| crystal | symmetry | functional | result |
|---|---|---|---|
| Ta<sub>2</sub>V<sub>3</sub>P<sub>2</sub> | C2/m, #12 | r2SCAN | electric field gradient V<sub>zz</sub> at Ta 13.4 ×10²¹ V/m²; EFG asymmetry (Ta) 0.86; magnitude of C<sub>Q</sub>(Ta) 1029 MHz; highest Ta NQR frequency 203 MHz; electric field gradient V<sub>zz</sub> at P 2.54 ×10²¹ V/m²; EFG asymmetry (P) 0.48 |
| CuSc<sub>2</sub>Hf<sub>2</sub>N<sub>5</sub> | R-3m, #166 | r2SCAN | ρ 7.86 g cm⁻³; energy relative to competing phases 26 meV atom⁻¹; cohesive energy per atom 6.59 eV per atom |
| MgHf<sub>2</sub>Nb<sub>3</sub>N<sub>6</sub> | C2/m, #12 | r2SCAN | magnitude of C<sub>Q</sub>(Hf) 231 MHz; highest Hf NQR frequency 45.4 MHz |
| Na<sub>3</sub>AgIn<sub>2</sub> | Fd-3m, #227 | r2SCAN | real dielectric function ε<sub>1</sub>(633 nm) -11; absorptive part ε<sub>2</sub> of the complex permittivity for 633 nm light 13 |